{"formula": "N0.5714Si0.4286 glass", "case": "Ru in an interstitial position, mean value for the sites sampled", "xc": "HSE06", "remark": "this method missed its lab check in oxides; a learned potential made the glass", "vertical charge transition level above the VBM, charge +3 to +2 [eV]": 0.57, "vertical trap depth below the conduction band edge for q = +3 → +2 [eV]": 3.65, "vertical charge transition level above the VBM, charge +2 to +1 [eV]": 2.19, "vertical trap depth below the conduction band edge for q = +2 → +1 [eV]": 2.02, "vertical charge transition level above the VBM, charge +1 to +2 [eV]": 0.14, "vertical trap depth below the conduction band edge for q = +1 → +2 [eV]": 4.09}